{"compound": "Al₄NiRu₂", "space_group": "R3̄m", "method": "LAK", "volume per atom [Å³/atom]": 14.3}
{"compound": "SiHBr₃", "space_group": "P6₃", "method": "HSE06+D3", "volume per atom [Å³/atom]": 33.0}
{"compound": "CuAu-I In₀.₅Al₀.₅As", "system": "at a pressure of 2 GPa", "method": "DFT-PBEsol", "volume per atom [Å³/atom]": 24.7}
{"compound": "SnIn₂MgAs₄", "space_group": "C2", "method": "DFT-PBEsol", "volume per atom [Å³/atom]": 27.9}
{"compound": "Al₁₂PtCu", "space_group": "R3̄", "method": "MACE-MPA-0 (machine-learned potential)", "volume per atom [Å³/atom]": 15.7}
{"compound": "RaYF5", "space_group": "C2/c", "method": "DFT-r2SCAN", "volume per atom [Å³/atom]": 15.7}
{"compound": "Pd2Au2AgCu2", "space_group": "C2/m", "method": "PET-OMat-S (machine-learned potential)", "volume per atom [Å³/atom]": 15.4}
{"compound": "GaAl₆P₃As₄", "space_group": "R3m", "method": "DFT-HSE06", "volume per atom [Å³/atom]": 21.9}
{"compound": "Mn2BrCl4", "space_group": "Fdd2", "method": "r²SCAN+U+rVV10", "volume per atom [Å³/atom]": 24.0}
{"compound": "Ga₄Cu₂Li", "space_group": "P4/mmm", "method": "DFT-r2SCAN", "volume per atom [Å³/atom]": 14.6}
{"compound": "LiNaS", "space_group": "F4̄3m", "method": "PET-OMAD-S (machine-learned potential)", "volume per atom [Å³/atom]": 19.4}
{"compound": "Al₃PAs₂", "space_group": "P6₃mc", "method": "GFN1-xTB (tight binding)", "volume per atom [Å³/atom]": 21.5}
{"compound": "AlAg₂La", "space_group": "Pnma", "method": "DFT-r2SCAN", "volume per atom [Å³/atom]": 22.3}
{"compound": "Mg3HgZnS5", "space_group": "R3m", "method": "DFT-r2SCAN", "volume per atom [Å³/atom]": 22.6}
{"compound": "SnPb₃S₄", "space_group": "P4/mmm", "system": "Pm3̄m-type ordering", "method": "MACE-MPA-0 (machine-learned potential)", "volume per atom [Å³/atom]": 26.7}
{"compound": "CaMgTeSe", "space_group": "P63mc", "method": "r²SCAN+rVV10", "volume per atom [Å³/atom]": 25.8}
{"compound": "Mg₇Sm₄Ge₆", "space_group": "C2/m", "method": "DFT-r2SCAN", "volume per atom [Å³/atom]": 22.4}
{"compound": "PtCuAl", "space_group": "Ama2", "method": "EAM (force field)", "volume per atom [Å³/atom]": 13.7}
{"compound": "Sr2Au2Ga", "space_group": "C2/c", "method": "DFT-r2SCAN", "volume per atom [Å³/atom]": 25.9}
{"compound": "ZnLa₂RaO₅", "space_group": "I4/mcm", "method": "DFT-r2SCAN", "volume per atom [Å³/atom]": 15.7}
{"compound": "Y5BTe4", "space_group": "I4", "method": "r²SCAN+rVV10", "volume per atom [Å³/atom]": 27.3}
{"compound": "SrYCuTe3", "space_group": "Cmcm", "method": "r²SCAN+rVV10", "volume per atom [Å³/atom]": 29.4}
{"compound": "Ir₂YLaP₂O₂", "space_group": "P4mm", "method": "DFT-r2SCAN", "volume per atom [Å³/atom]": 16.5}
{"compound": "LaAg4In", "space_group": "F-43m", "method": "DFT-r2SCAN", "volume per atom [Å³/atom]": 21.2}